Calculations on Zr3NiN (Cmcm) with r2SCAN+rVV10 yield a conventional cell volume (Z = 4) of 320.4 Å³.